Task: estimate the r2SCAN+U result for Mn1 O8 Sb1 Ti2 in Cmmm.
Answer: mean Mn spin magnetic moment including the spin polarization it induces 4 μ_B

Q: What does r²SCAN give for Na3InCr2Se6 in C2/m?
A: The mean Cr spin magnetic moment including the spin polarization it induces is 3 μ_B.

Task: estimate the r²SCAN result for As1 Co1 Ta2 in P2_1/m.
Answer: mean Co spin magnetic moment including the spin polarization it induces 0.72 μ_B

Task: estimate the r²SCAN result for GdOCl in P4/nmm.
Answer: mean Gd spin magnetic moment including the spin polarization it induces 7 μ_B

Q: What does r²SCAN give for V5Cr in Cmmm?
A: The mean Cr spin magnetic moment including the spin polarization it induces is 0.94 μ_B.

Task: estimate the r2SCAN+U result for AcCrUO6 in P-31c.
Answer: mean Cr spin magnetic moment including the spin polarization it induces 3 μ_B

Q: What does r2SCAN+U+rVV10 give for FrMoBr6 in C2/c?
A: The mean Mo spin magnetic moment including the spin polarization it induces is 1 μ_B.

Q: What does r2SCAN+U give for F6 Fe1 Hg1 in P-1?
A: The mean Fe spin magnetic moment including the spin polarization it induces is 4 μ_B.